compound; space group; theory; result
Ti2Co; I4/mmm; rev-vdW-DF2; "volume of the unit cell 83.59 Å³; number of atoms in the cell 6"
Cu1 Ti1 Zr1; Imma; r²SCAN; "unit cell volume 206.2 Å³; number of atoms in the cell 12"
As1 Ga6 P5; P3m1; GFN1-xTB (tight binding); "unit cell volume 272.8 Å³; number of atoms in the cell 12; volume per atom 22.73 Å³"
Mg5 O6 Zn1; C2/m; PET-MAD-S 1.6 (machine-learned potential); "cell volume V 224.3 Å³; number of atoms in the cell 24"
Ge1 Ni2 Se4; P-4m2; r2SCAN+rVV10; conventional cell volume (7 atoms) 149.2 Å³
As2 Mn2 Mo1; C2/m; r2SCAN+rVV10; "cell volume (Z = 4) 315.4 Å³; volume per atom 15.77 Å³"
Ho1 Pt2; Fd-3m; vdW-DF3-opt2; "cell volume 441.1 Å³; number of atoms in the cell 24"
Bi2 O2 Se1; I4/mmm; PET-OMat-S (machine-learned potential); "unit cell volume 190.6 Å³; number of formula units Z 2"
rutile WO2; P42/mnm; r²SCAN; "volume of the conventional unit cell 66.00 Å³; number of formula units Z 2"
Cr2 I2 O1 Te1; Pmm2; r2SCAN+rVV10; "unit cell volume (Z = 1) 153.1 Å³; volume per atom 25.52 Å³"
Cu3ScS4; Cmmm; r²SCAN; "cell volume V (16 atoms) 252.4 Å³; volume per atom 15.78 Å³"
EuCoGe3; I4mm; PBEsol; "cell volume V 175.7 Å³; number of formula units Z 2"
ordered Mg0.2Zn0.8Pt; P4/mmm; r²SCAN; "unit cell volume 144.0 Å³; number of atoms in the cell 10; volume per atom 14.40 Å³"
Cd11 Np1; Pm-3m; r²SCAN; cell volume (36 atoms) 811.1 Å³
Ge1 Rh1 Sc1; P-62m; SevenNet-l3i5 (machine-learned potential); unit-cell volume (Z = 3) 150.7 Å³
As1 Rb1 Sn1; P63mc; r2SCAN+rVV10; "volume of the conventional unit cell 198.0 Å³; number of formula units Z 2"
Al2 As5 Ga1 In2; C2/m; PBEsol; "cell volume V 401.0 Å³; number of formula units Z 2"
Co2NiPt4Au2; C2/m; r²SCAN; cell volume (18 atoms) 264.2 Å³
Ca2Ni; Cmcm; PBEsol; "volume of the conventional unit cell (Z = 4) 324.5 Å³; volume per atom 27.04 Å³"
C1 V1 W1; P-3m1; r2SCAN+SOC; "cell volume 69.92 Å³; number of formula units Z 2"
Ce1 O8 Th3; R-3m; r²SCAN; conventional cell volume (hexagonal axes, Z = 6) 1033 Å³
ordered Ge0.75Si0.25O2; Imm2; PBE; "cell volume V 447.1 Å³; number of atoms in the cell 48; volume per atom 9.314 Å³"
Al2 As3 Ga1; I-4m2; PBEsol+D3(BJ); unit cell volume (12 atoms) 268.5 Å³
Mo1 O4 Pb2; Pc; r2SCAN+U; "volume of the unit cell 233.9 Å³; number of formula units Z 2"